Calculated properties

According to r²SCAN, sodalite-type Mg$_{4}$P$_{6}$N$_{12}$S has a D$_{calc}$ of 2.82 g cm⁻³, an E$_{compound}$ − E$_{competing}$ phases of -98 meV/atom and a cohesive energy E$_{c}$ of 4.83 eV/atom.

According to r²SCAN, MgLi$_{6}$Br$_{6}$Cl$_{2}$ (space group No. 160) has an E$_{form}$ of -1.8 eV/atom.